Q: What does r2SCAN give for Li2B2Se5 [#15]?
A: The unit cell volume is 669.6 Å³ and the number of formula units Z is 4.